First-principles data

crystal & symmetry & theory & result \\
\hline
YMg$_{2}$Ir$_{3}$ & P$\bar{3}$m1, no. 164 & r2SCAN & volume of the unit cell (Z = 1) 99.36 Å³; volume per atom 16.56 Å³ \\
HfMoGe2 & R-3m & r2SCAN & volume of the unit cell (hexagonal axes) 217.6 Å³; number of atoms in the cell 12 \\
MAX-phase V$_{2}$GaC & - & MACE-MPA-0 (machine-learned potential) & volume of the unit cell 95.71 Å³; number of atoms in the cell 8; volume per atom 11.96 Å³ \\
YCo$_{3}$GeB & P6/mmm, no. 191 & r2SCAN & volume of the unit cell (Z = 2) 149.3 Å³; volume per atom 12.44 Å³ \\
ZrWC$_{2}$ & P$\bar{6}$m2, no. 187 & PET-OMAD-S (machine-learned potential) & volume of the unit cell (Z = 1) 44.84 Å³ \\
FeAl$_{3}$ (iron trialuminide) & P4$_{2}$/mnm, no. 136 & r2SCAN & volume of the unit cell 243.2 Å³; number of atoms in the cell 16 \\
Cd3PbS4 & Pm-3m & PBEsol & volume of the unit cell 169.1 Å³; number of formula units Z 1 \\
Na$_{3}$AuPb$_{4}$ & Pmmn, no. 59 & r2SCAN+rVV10 & volume of the unit cell 472.6 Å³; number of formula units Z 2 \\